Calculated properties

Within r2SCAN, cadmium at the aluminum position in AlNi7 [Fm-3m, No. 225] (1 in 4) is found to have a lattice parameter a of 7.046 Å, an average of the 12 shortest interatomic distances from the doping site of 2.555 Å and a ΔV_atom/V_atom of 1.750 %.

Ta6S [P-1, No. 2] was studied in HISS, where its calculated VBM–CBM gap equals 0.0 eV.

A potassium vacancy defect in AgK2Sb3O9 [Pn-3, No. 201] was studied in r2SCAN with HSE06 band edges (remark: further charges may be stable), where its ZPL of the conduction-band-to-defect transition (initial charge state 0) equals 1.66 eV, its d_FC (electron capture, initial charge state 0) equals 0.95 eV, its average phonon energy ⟨ħω⟩ for electron trapping at a defect of charge 0 equals 53 meV, its lower limit on the Huang–Rhys factor for electron capture by a center of charge 0 equals 17.9, its classical barrier height E_b for radiationless electron capture at defect charge 0 equals 0.13 eV and its PL peak position for radiative electron capture by the 0 charge state equals 0.71 eV.

Ga2Ni9Mo [P4/mmm, No. 123] was studied in r2SCAN, where its imaginary dielectric function ε_2 (interband only) at 0.5 eV equals 68, its imaginary dielectric function ε_2 (interband only) at 0.75 eV equals 67, its imaginary dielectric function ε_2 (interband only) at 1 eV equals 70, its imaginary dielectric function ε_2 (interband only) at 1.25 eV equals 68, its imaginary dielectric function ε_2 (interband only) at 1.5 eV equals 52 and its imaginary dielectric function ε_2 (interband only) at 2 eV equals 32.

Within r2SCAN, Pt2W [Immm, No. 71] (at 300 K) is found to have a median heat-carrier speed in the least thermally conductive direction of 1.6 km s⁻¹ and a median lifetime of heat-carrying phonons along the direction of lowest thermal conductivity of 15 ps.

SrBi2Te4 [Cmcm] was studied in r2SCAN+rVV10, where its electron density-of-states effective mass equals 0.27 m0, its N_C (300 K) equals 3.5e+18 cm⁻³, its E_CB2 − E_CB1 equals 0.01 eV, its hole effective mass equals 0.59 m0, its DOS effective mass m*_DOS (holes) equals 0.59 m0 and its valence band effective density of states N_v at room temperature equals 1.1e+19 cm⁻³.

P63/mmc Ta4AlC3(0001) on F-43m BP(111)B was studied in r2SCAN+rVV10 with HSE06 band edges (remark: this method failed a lab check: a barrier's change between two metals on one substrate), where its φ_Bn equals 1.07 eV and its φ_Bp equals 0.88 eV.

Within r2SCAN, Al5CuRh4 [P4/mmm, No. 123] is found to have a calculated VBM–CBM gap of 0.0 eV.

Within MACE-MPA-0 (machine-learned potential), Hf3TiP4 [P3m1] is found to have a VRH shear modulus G of 83.28 GPa, an aggregate Young's modulus Y (VRH) of 205.2 GPa, an elastic stiffness constant C11 of 195.6 GPa, an elastic stiffness constant C12 of 63.35 GPa, an elastic stiffness constant C13 of 103.1 GPa and an elastic stiffness constant C33 of 239.4 GPa.

GaAgMgLa [F-43m, No. 216] was studied in r2SCAN (remark: metallic, and in good metals electrons carry most of the heat), where its bulk-to-shear modulus ratio equals 2.62, its longitudinal wave velocity equals 3.87 km s⁻¹, its v_t equals 1.95 km s⁻¹, its Debye velocity equals 2.18 km s⁻¹, its Debye temp. equals 228 K and its minimum lattice thermal conductivity equals 0.53 W m⁻¹ K⁻¹.

Within r2SCAN, Cs2NaP3O9 [R3] is found to have a volume of 17 A^3/atom.

Cd2Te3O8 [C2/c, No. 15] (temperature: 900, bands: hse06, carriers: holes, doping: 19) was studied in strained cells' stresses (r2SCAN), where its longitudinal modulus used as AMSET input equals 61 GPa.

SnCrSe3 [R-3, No. 148] was studied in r2SCAN+rVV10, where its enthalpy of formation equals -0.5 eV/atom.

Within r2SCAN, SrSeO4 [P21/c, No. 14] is found to have a shear modulus of elasticity of 30.6 GPa, a Young's modulus (Y) of 78.7 GPa, a transverse contraction ratio of 0.29, a mass density of 4.38 g/cm^3, a bulk modulus (K) of 60.4 GPa and a universal anisotropy factor A_U of 0.58. In experiments on SrSeO4 (P21/c), the density is 4.23 g/cm³ (monoclinic).

Within r2SCAN, AlSc6Sb2 [P-62m, No. 189] is found to have a partial DOS of Sc 3d states at E_F per eV and Sc atom of 0.78, a partial DOS of Al 3p states at E_F per eV and Al atom of 0.14, a partial DOS of Sb 5s states at E_F per eV and Sb atom of 0.002 and a partial DOS of Sb 5p states at E_F per eV and Sb atom of 0.056.

Within r2SCAN, Ba2SrB2O6 [C2/m, No. 12] is found to have a shear modulus of elasticity of 34 GPa and a Young's modulus (Y) of 90 GPa.

Within HSE06, substitutional Ga on the Si site at the C54-TiSi2(111)/Si(001) interface (1.12×10¹⁴ per cm²) (remark: an idealized interface; the same calculation in r2SCAN failed its lab check) is found to have a barrier height for electrons (Φ_B,n) of 0.50 eV and a Φ_Bp of 0.65 eV.

SnCoLa4 [C2/m, No. 12] was studied in r2SCAN, where its net spin moment equals 0.1 μB/atom.

Within r2SCAN, harmonic, Al3BC [P63cm, No. 185] is found to have a min ω_opt(Γ) (r2SCAN, < 0 if imaginary) of 119 cm^-1, a highest Γ-point phonon frequency without LO-TO splitting (r2SCAN) of 863 cm^-1, an ω_min at cell-doubling q-points (r2SCAN, negative if imaginary) of 98 cm^-1, a r2SCAN imaginary soft-mode frequency (most negative value, 0 if none) of 0 cm^-1, a maximum phonon frequency (r2SCAN) of 863 cm^-1 and a first moment of the normalized r2SCAN phonon density of states of 448 cm^-1.

Within r2SCAN, Ag3SiP7 [P21/m, No. 11] is found to have an electron effective mass m_e* at 6° from the (001) normal of 0.30 m0, an effective electron mass in the b direction of 0.42 m0 and an effective electron mass at 6° to the a direction of 0.82 m0.

Within r2SCAN, Al5ScN6 [P-4m2, No. 115] (remark: without LO-TO splitting) is found to have an ω_max(Γ) of 856 cm^-1.

Within r2SCAN+rVV10 with HSE06 band edges, the VNi3(001)/scandium niobate (010) interface (remark: this method failed a lab check: a barrier's change between two metals on one substrate) is found to have a φ_Bn of 1.23 eV and a φ_Bp of 3.90 eV.

Rh6MnCr5 [Cmmm, No. 65] was studied in r2SCAN, where its resistivity–mean free path product along the worst axis equals 10.2 ×10⁻¹⁶ Ω m².

Within HSE06, the sodium interstitial in non-crystalline Sr20Ti20O60 (remark: this method missed its lab check; a learned potential made the glass; only 2 of 6 sites gave a value) is found to have a std. dev. over sites, vertical level vs. VBM, 0 → +1 of 0.27 eV.